DFT results

BaNiRuP2 (I-4m2) | DFT (r2SCAN) | Curie point temperature: 73 K | mean-field estimate of the ordering temperature: 102 K | Curie–Weiss θ: 102 K | bandwidth of spin-wave excitations: 311 meV
Hf8Ga2C3N3 (P-3m1), neutral H interstitial, 48-atom cell | DFT (PBEsol) | N(E) within ~0.4 eV of EF: 0.232 states/eV per atom
CaLa2YTe4 (P2/m) | r2SCAN+rVV10 | volume-normalised absorption cross-section of a small spherical particle in water over 400–700 nm: 13 μm²/μm³ | volume-normalised absorption cross-section of a small spherical particle in water over 700–1350 nm: 25 μm²/μm³
KCdSbBr6 (P312) | DFT (r2SCAN) | r2SCAN-calculated gap in the absence of spin-orbit effects: 3.18 eV
NaCrP2O7 (P21/c) | r2SCAN+U | maximum sphere-projected spin moment: 2.41 μ_B | average spin splitting within 1 eV below the valence band maximum: 0.010 eV | avg. spin splitting (CBM to CBM + 1 eV): 0.011 eV | energy of the lowest competing magnetic order relative to the lowest altermagnetic order: 0.1 meV per magnetic atom
Ba3MnGe2O8 (P-3m1) | r2SCAN+U (remark: has imaginary modes; without LO-TO splitting) | maximum zone-center phonon frequency (no LO-TO splitting): 818 1/cm
ZrTi (Pnma) | DFT (r2SCAN) | volume: 20 A^3/atom
TiAl8 (I4/mmm) | DFT (r2SCAN) | volume: 16 A^3/atom